DFT results

formula  space group  system  functional  DOS near E$_F$ (about ±0.2 eV) [states/eV per atom]  strain energy per atom [meV atom⁻¹]  direction-averaged in-plane stress σ$_{ip}$ (positive for tension) [GPa]
Y$_3$Ge$_7$  #65  +3.6% equibiaxial strain in (001), other strain components zero  r²SCAN  0.399  27.06  5.494